Crystal & Symmetry & Theory & Remark & Result \\
\hline
manganese monochloride & R-3m & r2SCAN+U+rVV10 & - & unit cell volume (hexagonal axes, Z = 6) 259.3 Å³ \\
Zr$_{3}$FeO & Pm-3m & DFT-PBEsol & not the ground state & unit cell volume 82.72 Å³; number of formula units Z 1 \\